Simulation summary

Boltzmann equation in the hybrid HSE06 predicts that MgZrO3 [No. 148] (temperature: 300) has a direction-averaged lattice thermal conductivity κ_lat at room temperature from the HSE06 phonon BTE of 8.64 W m-1 K-1, a lowest principal lattice thermal conductivity (LTC) at room temperature from an HSE06 phonon BTE calculation of 8.58 W m-1 K-1, a max-to-min anisotropy ratio of the phonon thermal conductivity at room temperature from HSE06 BTE calculations of 1.02, a mean relative phonon linewidth at room temperature (HSE06) of 2.0 % and a proportion of lattice thermal conductivity due to interband phonon tunnelling at room temperature (Boltzmann transport, HSE06) of 4.85 %. Boltzmann equation in the hybrid HSE06 gives ordered Ge0.25Si0.75Te [No. 160] (temperature: 300) a direction-averaged lattice thermal conductivity κ_lat at room temperature from the HSE06 phonon BTE of 4.17 W m-1 K-1, a lowest principal lattice thermal conductivity (LTC) at room temperature from an HSE06 phonon BTE calculation of 2.97 W m-1 K-1, a max-to-min anisotropy ratio of the phonon thermal conductivity at room temperature from HSE06 BTE calculations of 1.60, an average phonon linewidth as a percentage of frequency at room temperature from a BTE calculation at the HSE06 level of 1.65 % and a proportion of lattice thermal conductivity due to interband phonon tunnelling at room temperature (Boltzmann transport, HSE06) of 4.36 %.